Ni$_2$SeS in P2$_1$/m | r2SCAN+rVV10 | magnetic moment per formula unit: 0.00 μB
Cu$_2$MnGeS$_4$ in Fmm2 | GGA-PBEsol (remark: another spin order may be lower) | total spin moment: 4.94 μB/formula unit
Ho$_5$O$_5$Br$_3$Cl$_2$ in C2/m | r2SCAN+rVV10 (remark: 4f moments left out) | total magnetic moment per formula unit: 0.00 μB
beryllium zirconium nitride (Be$_4$ZrN$_4$) in C2/c | r²SCAN | total magnetic moment: 0.00 μB per formula unit
Mn-Co-Fe compound MnCo$_2$Fe$_3$ in P$\bar{3}$m1 | rSCAN | magnetic moment per formula unit: 15.13 μB
zirconium titanium chloride (Zr$_2$TiCl$_6$) in Cm | r2SCAN+rVV10 (remark: the magnetic order is undecided) | net moment per formula unit: 0.00 μB
Zr-Nb-Fe compound Zr$_2$Nb$_2$Fe$_3$ in P6/mmm | r²SCAN | net magnetic moment: 5.05 μB per formula unit
sodium europium niobium oxide (NaEuNb$_2$O$_6$) in Fm$\bar{3}$m | r²SCAN (remark: the magnetic order is undecided) | magnetic moment: 6.87 μB per formula unit
Fe-Co-Pt-Ni compound Fe$_4$CoPtNi$_4$ in Pm | r²SCAN (remark: another spin order may be lower) | total spin moment: 16.50 μB per formula unit
Ni-Ag compound Ni$_4$Ag in C2/m | r2SCAN+rVV10 (remark: another spin order may be lower) | magnetic moment: 2.86 μB per formula unit
MnInAsSe in R3m | PBEsol+SOC (remark: not the ground state) | net moment: 5.00 μB/formula unit
Ni6Tl4B in P63/mmc | GGA-PBE | total magnetic moment per formula unit: 0.00 μB
SrCaN2 in C2/m | r²SCAN | net magnetisation per formula unit: 0.00 μ_B
Li$_6$NBr$_3$ in P2$_1$/c | r²SCAN | total magnetic moment: 0.00 μB per formula unit
cesium nickel chloride (Cs$_3$NiCl$_5$) in I4/mcm | GGA-PBEsol | total magnetic moment: 2.00 μB per formula unit
La6NbO12 in R-3 | r²SCAN | magnetic moment per formula unit: 1.00 μB
La-Hg compound LaHg$_2$ in P6/mmm | r²SCAN | net moment: 0.22 μB/formula unit
lithium zinc gallium oxide (LiZnGaO$_3$) in P2$_1$/c | r²SCAN | total magnetic moment: 0.00 μB per formula unit
Zr$_2$SBr$_2$ in R$\bar{3}$m | r2SCAN+rVV10 | net moment per formula unit: 0.00 μB
Sm-Ni-Ga compound SmNiGa$_2$ in Cmmm | r²SCAN (remark: 4f moments left out) | total magnetic moment: 0.00 μB/formula unit
yttrium cobalt carbide (YCoC) in P4$_2$/mmc | PBEsol+SOC | magnetic moment: 0.41 μB/formula unit
scandium indium sulfide (Sc$_6$In$_4$S$_{13}$) in C2/m | r²SCAN | net magnetic moment: 0.00 μB/formula unit
Pr4YPt2Bi in I4/mcm | r²SCAN (remark: 4f moments left out) | net magnetic moment: 0.00 μB per formula unit
Cs$_2$KCrBrCl$_5$ in I4mm | BEEF-vdW (remark: another spin order may be lower) | net magnetic moment: 3.0 μB/formula unit